Simulation summary

- monoclinic ScTaO4 in P21/c: DFT-r2SCAN splitting of the top two valence bands 0.26 eV
- monoclinic C2H10Cl2N2O in P21/c: r2SCAN+rVV10 splitting of the top two valence bands 0.00 eV
- monoclinic K3InCl6 in P21/c: r2SCAN+rVV10 splitting of the top two valence bands 0.00 eV
- MgCdSnF6 in P312: DFT-r2SCAN splitting of the top two valence bands 2.43 eV
- tetragonal LaPd2F11 in I4/mcm: DFT-r2SCAN splitting of the top two valence bands 0.07 eV
- monoclinic YGa2BO6 in C2/c: DFT-r2SCAN splitting of the top two valence bands 0.05 eV
- marcasite FeS2 in Pnnm: DFT-r2SCAN splitting of the top two valence bands 0.08 eV
- monoclinic NdTa3O9 in P21/m: DFT-r2SCAN splitting of the top two valence bands 0.00 eV
- triclinic Sn3(P2O7)2 in P-1: r2SCAN+rVV10 splitting of the top two valence bands 0.42 eV
- tetragonal BaCdSbCl in P4/nmm: r2SCAN+rVV10 splitting of the top two valence bands 0.00 eV
- triclinic C9H5N in P-1: r2SCAN+rVV10 splitting of the top two valence bands 0.02 eV
- monoclinic Na2(NH3)8P3H3 in P21/m: r2SCAN+rVV10 splitting of the top two valence bands 0.01 eV